DFT results

When ordered In0.25Al0.75As0.25Sb0.75 in Cm, #8 is calculated with r2SCAN, the conventional cell volume is 463.3 Å³, the number of atoms in the cell is 16 and the volume per atom is 28.96 Å³.
When La23MoO24(O2)12 in Pm is calculated with r2SCAN, the cell volume is 1107 Å³, the number of atoms in the cell is 72 and the volume per atom is 15.37 Å³.